Computed values

[DFT-HSE06] Ba3Ca2Bi2O2 (P-4m2, tetragonal): cell volume V = 274.5 Å³, number of formula units Z = 1, volume per atom = 30.50 Å³